First-principles data

1. SbAlF₆ [#148]: optB88-vdW unit-cell volume (hexagonal axes) 314.1 Å³, number of formula units Z 3
2. K5Ti3O6F5 [P21/m]: r2SCAN+rVV10 unit cell volume 538.1 Å³, number of formula units Z 2, volume per atom 14.16 Å³
3. Ti₂NbAl₃ [#187]: r2SCAN unit cell volume 100.7 Å³, number of formula units Z 1
4. Bi₂SbTe₃ [#156]: PBE+D3(BJ) volume of the unit cell 393.0 Å³, number of formula units Z 2
5. TlAcSnCl₆ [#102]: r2SCAN+rVV10 volume of the unit cell 635.8 Å³, number of formula units Z 2
6. Y12Co35AgB24 [Cmmm]: r2SCAN unit cell volume 1565 Å³, number of atoms in the cell 144, volume per atom 10.87 Å³
7. Ga16Al15Si2As31 [R3m]: HSEsol unit cell volume (hexagonal axes, 192 atoms) 4308 Å³, volume per atom 22.44 Å³
8. Li₂Ta₂SeS₃ [#156]: r2SCAN cell volume 130.7 Å³, number of formula units Z 1, volume per atom 16.33 Å³
9. TaCoIrAl₅ [#25]: PBEsol volume of the conventional unit cell (Z = 1) 113.5 Å³
10. MgSnN₂ [#160]: r2SCAN unit cell volume (hexagonal axes) 168.8 Å³, number of formula units Z 3
11. Cs2OSeCl4 [Cmcm]: r2SCAN+rVV10 unit-cell volume 985.6 Å³, number of atoms in the cell 32
12. Mg₃PtAl₃Ge₂ [#189]: HSE06 volume of the unit cell (Z = 1) 158.0 Å³
13. Ru2Ni3Ag3 [Pmm2]: PBEsol unit cell volume 109.8 Å³, number of formula units Z 1
14. LaAu₄ [#139]: r2SCAN+SOC unit cell volume (Z = 2) 215.4 Å³
15. MgCd5Hg2Se8 [Cm]: PET-OMAD-S (machine-learned potential) unit cell volume 897.5 Å³, number of atoms in the cell 32
16. ScGe₂SbTe₅ [#156]: vdW-DF conventional cell volume 293.1 Å³, number of formula units Z 1
17. ordered TaAs₀.₅P₀.₅ [#44]: r2SCAN unit-cell volume (8 atoms) 132.5 Å³
18. 1T-TaTe2 [P-3m1]: rev-vdW-DF2 volume of the unit cell (3 atoms) 80.43 Å³
19. LiCaGaF6 [P-31c]: r2SCAN cell volume (18 atoms) 217.1 Å³
20. Ta₂NiSi₂ [#12]: r2SCAN unit-cell volume (Z = 4) 279.4 Å³
21. Na₂CaMgF₆ [#146]: r2SCAN0 volume of the unit cell (hexagonal axes) 386.1 Å³, number of formula units Z 3
22. CrZn₈ [#139]: r2SCAN unit cell volume (18 atoms) 255.1 Å³, volume per atom 14.17 Å³
23. ordered CdSe₀.₅Te₀.₅ [#166]: PBE cell volume (hexagonal axes, 12 atoms) 314.3 Å³, volume per atom 26.19 Å³
24. Al4NPAs2 [Amm2]: PET-MAD-S 1.6 (machine-learned potential) volume of the unit cell 298.3 Å³, number of atoms in the cell 16, volume per atom 18.65 Å³
25. FeCoPtNi [#47]: EAM (force field) conventional cell volume (4 atoms) 46.91 Å³
26. ordered Cd₂Sn₀.₅Si₀.₅O₄ [#156]: BLYP+D3 volume of the unit cell 209.1 Å³, number of atoms in the cell 14
27. BeAg2TiSe4 [I-4]: r2SCAN unit cell volume (Z = 2) 373.1 Å³
28. BaF2 [P63/mmc]: LDA volume of the conventional unit cell (Z = 2) 93.45 Å³
29. La₃YC [#221]: PET-MAD-S 1.6 (machine-learned potential) volume of the conventional unit cell 151.6 Å³, number of formula units Z 1
30. fluorite-type CoSi₂ [#225]: PBE cell volume (12 atoms) 154.0 Å³, volume per atom 12.83 Å³
31. SiGe [P3m1]: HSE06 volume of the conventional unit cell 213.7 Å³, number of formula units Z 5
32. Li₄PuO₄ [#12]: r2SCAN+U unit cell volume 211.9 Å³, number of atoms in the cell 18, volume per atom 11.77 Å³